First-principles data

- Co4O8Sr (C2/m, monoclinic): r²SCAN+U net magnetization 0.00 μ_B/atom
- YMgFe4 (F-43m): r²SCAN unscreened Drude plasma frequency ħω_p 3.58 eV, first (lowest) plasmon energy 9.32 eV, quasi-static Q_LSPR (−ε1/ε2) at 633 nm 0.25, fraction of incident sunlight absorbed by an opaque specimen 38 %, light transmittance τv of a 10 nm layer 28 %, average interband dielectric loss factor ε″ over the 800–2500 nm band 47
- C11H19NO8 (P21): r²SCAN+rVV10 energy separation ΔE to the next valence band 0.00 eV
- HfPtRhZn (F-43m, cubic): r²SCAN ε″ (interband, 3 eV) 13, ε″ (interband, 5 eV) 12
- La6NS2Se3 (C2/m, monoclinic): r²SCAN+rVV10 resistivity–mean free path product along the worst axis 39.2 ×10⁻¹⁶ Ω m²
- AlFeO4Sr (I-4, tetragonal): HSE max abs(m) in Fe atomic spheres 3.77 Bohr magnetons, max abs(m) in O atomic spheres 0.16 Bohr magnetons
- CaNpO6Sr2 (P21/c, monoclinic): r²SCAN shortest Np–O distance 2.06 angstrom, shortest Ca–O distance 2.32 angstrom, shortest Sr–O distance 2.50 angstrom
- KS2Tb (R-3m, rhombohedral), Ba atom occupying a K lattice site (BaK): HSE (remark: 4f levels left out) donor level (+1/0) above Ev 3.13 eV, donor level (+1/0) below Ec 0.06 eV
- NbP (P-6m2, hexagonal): r²SCAN heat of formation -1.10 eV per atom
- Ga4Rh2RuSr (R-3m, rhombohedral): r²SCAN Sr 4d contribution to N(EF) in states per eV per Sr atom 0.21, Ru 4d contribution to N(EF) in states per eV per Ru atom 0.45, Rh 4d contribution to N(EF) in states per eV per Rh atom 0.28, Ga 4s contribution to N(EF) in states per eV per Ga atom 0.029, Ga 4p contribution to N(EF) in states per eV per Ga atom 0.16
- STe (P1, triclinic), CB electrons: HSE06 with spin–orbit coupling maximum power factor divided by relaxation time at 300 K with a Seebeck coefficient magnitude of at least 100 μV/K 3.2 ×10¹⁰ W/(m K² s)
- BaPtP (P213): PBEsol with spin–orbit coupling λe-ph 0.36, relative contribution of the three lowest phonon branches to λ 9 %, Tc 0.12 K, anisotropic Tc 0.11 K, McMillan Tc 0.15 K, superconducting transition temperature from the Allen–Dynes formula 0.15 K